{"compound": "TiB₂(101̄2) (P6/mmm) on top of Na₂PtO₂(010) (Immm), coincidence cell 3", "method": "r2SCAN+rVV10 with HSE06 band edges", "remark": "this method failed a lab check: a barrier's change between two metals on one substrate", "electron barrier [eV]": 1.37, "hole barrier [eV]": 1.82}
{"compound": "C14H16N2O5S", "space_group": "P-1", "method": "r2SCAN+rVV10 shifted to the HSE06 gap", "refractive index at 589 nm (at 24° from c)": 1.51, "refractive index at 589 nm (at 29° from a)": 1.89, "refractive index at 589 nm (at 30° from b)": 2.00}
{"compound": "BaIrSiO₆", "space_group": "P312, no. 149", "method": "TM", "volume [Å³ per atom]": 14}
{"compound": "beta-Cs₂SO₄", "system": "sodium substituting for cesium (Na_Cs), 4c site (0.01, 0.25, 0.2)", "method": "r2SCAN with HSE06 band edges", "zero phonon line (electron capture at charge +1) [eV]": 5.88, "relaxation energy (electron capture at charge +1) [eV]": 1.28, "mean phonon energy (electron capture at charge +1) [meV]": 78, "classical barrier to nonradiative capture (electron capture at charge +1) [eV]": 4.16, "emission peak if radiative (electron capture at charge +1) [eV]": 4.61, "emission width at 300 K (electron capture at charge +1) [eV]": 0.78}
{"compound": "KSb₃S₅", "space_group": "P2₁/c, no. 14", "method": "r2SCAN", "electronic permittivity": 7.83}
{"compound": "UTiCl₆", "space_group": "C2/m, no. 12", "method": "HSE06", "calculated band gap [eV]": 1.0}
{"compound": "Y₄RuZn₃", "space_group": "P4/mmm, no. 123", "method": "r2SCAN", "interband ε2 (3 eV)": 13, "interband ε2 (5 eV)": 7.7}
{"compound": "Na₂PbCdCl₆", "space_group": "R3, no. 146", "method": "SOGGA", "mean electronic relative permittivity": 3.491, "long-wavelength refractive index (mean over directions)": 1.869, "birefringence (extraordinary less ordinary index)": 0.007}
{"compound": "MgPt₅Sn", "space_group": "P4/mmm, no. 123", "method": "r2SCAN", "reflectance at 589 nm [%]": 61.04, "refractive index at 589 nm": 3.297, "extinction coefficient at 589 nm": 3.923, "refractive index at 193 nm": 1.404, "extinction coefficient at 193 nm": 1.655}
{"compound": "Mg₂Zn", "space_group": "I4/mcm, no. 140", "method": "r2SCAN", "field gradient Vzz (Mg) [×10²¹ V/m²]": 0.84, "field gradient's asymmetry (Mg)": 0.43, "quadrupole coupling size (Mg) [MHz]": 4.04, "highest NQR line (Mg) [MHz]": 1.17, "field gradient Vzz (Zn) [×10²¹ V/m²]": -1.68, "field gradient's asymmetry (Zn)": 0.05}
{"compound": "Ag₃Au₃Zn₂", "space_group": "Cmcm, no. 63", "method": "r2SCAN", "nearest neighbours (Au–Zn) [Å]": 2.59, "nearest neighbours (Ag–Au) [Å]": 2.75, "nearest neighbours (Ag–Zn) [Å]": 2.81}
{"compound": "Ti₄GeSiN₂", "space_group": "P6̄m2, no. 187", "method": "r2SCAN", "colour CIELAB (L*)": 78, "colour CIELAB (a*)": -1, "colour CIELAB (b*)": 2, "colour CIELAB (C*)": 2}
{"compound": "Sr₉CaSi₆", "space_group": "C2/m, no. 12", "system": "scandium substituting for strontium (Sc_Sr) (4-fold site), 1 of 18 replaced", "method": "r2SCAN", "density of states within about 0.4 eV of the Fermi level [states/eV per atom]": 0.291}
{"compound": "B2 YMg", "method": "BEEF-vdW", "isotropic shear modulus [GPa]": 22.4, "isotropic Young's modulus [GPa]": 57.2, "isotropic Poisson's ratio": 0.279, "elastic constant C11 [GPa]": 55.8, "elastic constant C12 [GPa]": 36.9, "elastic constant C13 [GPa]": 36.9, "expt.": "shear modulus 26.8 GPa (Voigt average from measured stiffnesses), C11 53.3 GPa, C12 36.4 GPa"}
{"compound": "HfAs", "space_group": "Cmcm", "method": "rev-vdW-DF2", "density [g/cm³]": 10.95, "energy above competing phases [meV/atom]": 62, "states at Fermi level [per eV per atom]": 0.54}
{"compound": "a-As₅S₂₅.₆Sb₂₄Te₄₅.₄", "method": "r2SCAN+D3", "remark": "a learned potential made the glass", "formation energy [eV/atom]": -0.040}
{"compound": "CaAg₂AlS₄", "space_group": "I4̄2m, no. 121", "method": "v2-sregTM", "remark": "doubtful: the average over energy may be far from the value at the Fermi level itself, and can even change the other way", "density of states within about 0.2 eV of the Fermi level [states/eV per atom]": 0.333}
{"compound": "NbSnPt₂S₈", "space_group": "C2/m, no. 12", "system": "neutral platinum antisite on the sulfur site (Pt_S) (site 2 of 4), 24-site supercell, all Δμ = 0 relative to the elemental phases", "method": "rVV10", "formation energy [eV]": 1.2}
{"compound": "Li₇VN₄", "space_group": "P4₂/nmc, no. 137", "system": "hole carriers", "method": "HSE06 with spin–orbit coupling", "highest power factor over relaxation time (300 K) [×10¹⁰ W/(m K² s)]": 4.9, "highest power factor over relaxation time (600 K) [×10¹⁰ W/(m K² s)]": 13, "highest power factor over relaxation time (900 K) [×10¹⁰ W/(m K² s)]": 26}
{"compound": "(101̄0)-oriented CaAgBi surface", "space_group": "P6₃mc, no. 186", "system": "a half-occupied layer of Ca termination above AgBi", "method": "r2SCAN+rVV10", "work function [eV]": 2.4}
{"compound": "cuprostibite (Cu₂Sb)", "method": "r2SCAN+SOC", "calculated band gap [eV]": 0.0, "expt.": "band gap 0 eV (a metal, no gap)"}
{"compound": "Ca₃BiTe", "space_group": "Cmce, no. 64", "method": "r2SCAN+rVV10", "hole mass (along b) [m_e]": 0.69, "hole mass (along a) [m_e]": 0.89, "hole mass (along c) [m_e]": 1.1}
{"compound": "amorphous Ge37Ga6Te57", "method": "r2SCAN+rVV10", "remark": "a learned potential made the glass; this method failed its lab check; its conductivities tend to be low", "Allen-Feldman thermal conductivity at 300 K [W/(m K)]": 0.160, "thermal diffusivity at 300 K [mm²/s]": 0.125}
{"compound": "Li3MnV(PO4)3", "space_group": "P-1", "method": "r2SCAN+U", "field gradient Vzz (Mn) [×10²¹ V/m²]": 1.85, "field gradient's asymmetry (Mn)": 0.26, "quadrupole coupling size (Mn) [MHz]": 14.7, "highest NQR line (Mn) [MHz]": 4.36, "field gradient Vzz (V) [×10²¹ V/m²]": 7.56, "field gradient's asymmetry (V)": 0.14}
{"compound": "Cs₂Rb₃InBr₆", "space_group": "C2/m, no. 12", "method": "HSE06", "calculated band gap [eV]": 4.1}
{"compound": "CuHg₂AlSe₄", "space_group": "I4̄, no. 82", "system": "copper antisite on the mercury site (Cu_Hg), 2b lattice site, (x, y, z) = (0, 0, 0.5), growth limit where this defect forms most easily", "method": "r2SCAN+rVV10 with HSE06 band edges", "formation energy with Fermi level at valence band top (charge 0) [eV]": 0.61, "formation energy with Fermi level at valence band top (charge -1) [eV]": 0.71}
{"compound": "ScSi₂NbO₈", "space_group": "I4̄m2, no. 119", "method": "PBEsol", "lowest optical phonon at the zone centre (negative if imaginary) [cm⁻¹]": 128.9, "mean electronic relative permittivity": 4.703, "mean lattice thermal conductivity at 300 K [W/(m K)]": 14.79, "lattice thermal conductivity across the c axis at 300 K [W/(m K)]": 14.10, "lattice thermal conductivity along the c axis at 300 K [W/(m K)]": 16.18, "mean lattice thermal conductivity at 300 K with a single isotope of each element [W/(m K)]": 14.82}
{"compound": "double perovskite Ba₂DySbO₆", "method": "r2SCAN shifted to the HSE06 gap", "onset of direct absorption at 10 per μm [eV]": 6.74, "direct absorption at 589 nm [per μm]": 0.00, "efficiency of an ideal solar cell 0.5 μm thick by direct absorption [%]": 0.0}
{"compound": "CsC₆HO₄Cl₂·2H₂O", "space_group": "P2₁/c, no. 14", "method": "r2SCAN+rVV10", "mean Bader charge (Cs) [e]": 0.91, "mean Bader charge (H) [e]": 0.64, "mean Bader charge (C) [e]": 0.62, "mean Bader charge (O) [e]": -1.22, "mean Bader charge (Cl) [e]": -0.24}
{"compound": "ZnCrPuO₆", "space_group": "P3̄1c, no. 163", "method": "r2SCAN+U", "other spins edge below the valence band top [eV]": 0.89, "other spins edge above the conduction band bottom [eV]": 0.39}
{"compound": "La3CuSiS7", "space_group": "P63", "system": "at 600 K", "method": "r2SCAN", "lattice thermal conductivity within one 100 nm grain (a) [W/(m K)]": 0.93, "lattice thermal conductivity within one 100 nm grain (b) [W/(m K)]": 0.93, "lattice thermal conductivity within one 100 nm grain (c) [W/(m K)]": 1.3}
{"compound": "LaAgCdSb₂", "space_group": "P3m1, no. 156", "system": "applied [112̄0]–[11̄00] shear of +1.5%", "method": "PBEsol", "lowest optical phonon at the zone centre (negative if imaginary) [cm⁻¹]": 42.05}